Computed values

r²SCAN predicts that TiTaNbRu₃ (P3m1, no. 156) has a ρλ figure of merit for c-axis transport of 7.645 10⁻¹⁶ Ω m².